Task: estimate the vdW-DF2 result for L12 AuCu₃ in Pm3̄m, No. 221 (at 4 GPa).
Answer: average DOS within approximately ±0.2 eV of the Fermi level 0.290 states/eV per atom

Task: estimate the GGA-PBEsol result for ordered Sn₀.₂₅Si₀.₇₅ in P3m1, No. 156 (on the lattice of GeSi3).
Answer: average DOS within approximately ±0.2 eV of the Fermi level 0.124 states/eV per atom

Task: estimate the GGA-PBEsol result for CaAl₆ in Pm3̄m, No. 221.
Answer: average DOS within approximately ±0.2 eV of the Fermi level 0.220 states/eV per atom, elastic constant C11 86.75 GPa, elastic constant C12 10.05 GPa and elastic constant C44 -13.83 GPa

Task: estimate the GGA-PBE result for hcp Cd in P63/mmc (+0.8% uniaxial strain along [0001]).
Answer: average DOS within approximately ±0.2 eV of the Fermi level 0.249 states/eV per atom, ⟨vF⟩ 13.35 10⁵ m/s, Drude plasma energy ħω_p averaged over directions 7.756 eV, basal-plane Drude plasma energy ħω_p 7.686 eV, ħω_p,c 7.894 eV and mean ρ0 × λ over crystal directions 12.29 10⁻¹⁶ Ω m²

Q: What does GGA-PBEsol give for CsCl-type ZrRu (at 6 GPa)?
A: The average DOS within approximately ±0.2 eV of the Fermi level is 0.302 states/eV per atom, the ⟨vF⟩ is 7.259 10⁵ m/s, the Drude plasma energy ħω_p averaged over directions is 5.198 eV and the mean ρ0 × λ over crystal directions is 14.65 10⁻¹⁶ Ω m².

Q: What does r2SCAN meta-GGA give for β-LiAl?
A: The average DOS within approximately ±0.2 eV of the Fermi level is 0.135 states/eV per atom.

Q: What does GGA-PBE give for Mo3ZrN4 in P-6m2?
A: The average DOS within approximately ±0.2 eV of the Fermi level is 0.438 states/eV per atom.

Q: What does GFN1-xTB (tight binding) give for Ge2SiC in P-4m2 (+3% biaxial strain in the (001) plane)?
A: The average DOS within approximately ±0.2 eV of the Fermi level is 0.084 states/eV per atom, the strain energy per atom is 14.88 meV/atom and the mean biaxial stress (tension positive) is 4.307 GPa.